The (10$\bar{1}$1) surface of intermetallic RhPt$_{2}$Al$_{4}$ (space group R$\bar{3}$m, #166) (film thickness 10.8 Å) was studied in TM, where its average DOS within approximately ±0.2 eV of the Fermi level equals 0.184 states/eV per atom. Within r2SCAN, intermetallic La$_{4}$In$_{3}$ (space group R$\bar{3}$, #148) is found to have a magnetic moment of 0.00 Bohr magnetons per atom. intermetallic YPt$_{2}$Al$_{2}$ (space group I4/mmm, #139) was studied in r2SCAN, where its volume-normalised absorption cross-section of a small spherical particle in water over 400–700 nm equals 30 μm²/μm³ and its volume-normalised absorption cross-section of a small spherical particle in water over 700–1350 nm equals 3.7 μm²/μm³. Within HSE06, Cs2CdTe2 (space group Ibam) is found to have a computed bandgap of 2.84 eV. TaCr2Co5 (space group Cmmm) was studied in PBEsol, where its volume per atom equals 11.2 Å^3/atom. pyrochlore lanthanum stannate (uniaxial strain ε = -3% along [001]) was studied in PET-OMAD-S (machine-learned potential), where its strain energy per atom equals 8.084 meV atom⁻¹ and its σ (uniaxial, tension positive) equals -5.320 GPa. Within r2SCAN, intermetallic IrPdZnAl (space group P4mm, #99) is found to have a PDOS(E$_{F}$) of iridium 5d orbitals per eV per atom of Ir of 0.19, a PDOS(E$_{F}$) of palladium 4d orbitals per eV per atom of Pd of 0.17, a PDOS(E$_{F}$) of zinc 3d orbitals per eV per atom of Zn of 0.008 and a PDOS(E$_{F}$) of aluminum 3p orbitals per eV per atom of Al of 0.19. Within r2SCAN, intermetallic LaYMg$_{14}$ (space group Amm2, #38) is found to have a PDOS(E$_{F}$) of lanthanum 5d orbitals per eV per atom of La of 1.69, a PDOS(E$_{F}$) of lanthanum 4f orbitals per eV per atom of La of 0.090 and a PDOS(E$_{F}$) of yttrium 4d orbitals per eV per atom of Y of 1.42. Within r2SCAN, K$_{5}$O$_{2}$Cl (space group I4/mcm, #140) is found to have an absolute value of the nuclear quadrupole coupling constant of chlorine of 1.62 MHz and a highest Cl NQR frequency of 0.809 MHz. Cs$_{3}$Ba$_{2}$PaS$_{6}$ (cesium barium protactinium sulfide) (space group C2/m, #12) was studied in r²SCAN+rVV10, where its energy separation between the two highest valence bands equals 0.04 eV. Within r²SCAN+U, Rb$_{2}$ScNp$_{3}$O$_{12}$ (rubidium scandium neptunium oxide) (space group C2/m, #12) is found to have a distance to the convex hull of 55 meV atom⁻¹ and a ρ of 5.79 g cm⁻³. LaPdAs2 (space group P4/nmm) was studied in r2SCAN, where its E$_{f}$ equals -1.02 eV per atom. Zr2NiGe (space group P21/m) was studied in r2SCAN, where its electron occupation of the 4p subshell per germanium atom equals 3.2 and its band center ε_4p − E$_{F}$ of occupied Ge states equals -2.89 eV. Within r2SCAN, intermetallic Sc$_{5}$Pd$_{6}$Zn (space group Immm, #71) is found to have an ε″ (interband, 0.5 eV) of 106, an ε″ (interband, 0.75 eV) of 38, an ε″ (interband, 1 eV) of 18, an ε″ (interband, 1.25 eV) of 9.5, an ε″ (interband, 1.5 eV) of 6.5 and an ε″ (interband, 2 eV) of 5.1. Within r2SCAN, intermetallic CrIrPt$_{2}$ (space group P4/mmm, #123) is found to have an electronic DOS at the Fermi energy of 1.06 per eV per atom. Within r2SCAN, intermetallic Y$_{6}$Ru$_{5}$Au (space group Immm, #71) is found to have a ⟨V$_{Bader}$⟩(Y) of 14.5 Å³, a ⟨V$_{Bader}$⟩(Ru) of 25.3 Å³ and a ⟨V$_{Bader}$⟩(Au) of 27.1 Å³.